First-principles data

formula, symmetry, theory, density of states within about 0.2 eV of the Fermi level [states/eV per atom]
Al2ZnW, "I-4m2, #119", optB88-vdW, 0.142